Calculated properties

Q: What does PET-MAD-S 1.6+D3(BJ) (machine-learned potential) give for NaCuS [F-43m, #216]?
A: The lowest optical phonon at the zone centre (negative if imaginary) is 83.52 cm⁻¹.

Task: estimate the PET-OMAD-S (machine-learned potential) result for Zr3CN2 [P-3m1].
Answer: lowest optical phonon at the zone centre (negative if imaginary) 137.1 cm⁻¹

Task: estimate the PET-OMat-S (machine-learned potential) result for LaCrO3 (lanthanum chromite) [R-3c, #167] (remark: not the ground state).
Answer: lowest optical phonon at the zone centre (negative if imaginary) 45.90 cm⁻¹

Task: estimate the PET-OMAD-S (machine-learned potential) result for CaIrSn3 [I4mm, #107].
Answer: lowest optical phonon at the zone centre (negative if imaginary) 38.82 cm⁻¹